{"formula": "TiPoO4", "sg": "Cc", "xc": "r²SCANh, of the electrons alone, at long wavelengths", "birefringence": 0.274, "refractive index": 2.563}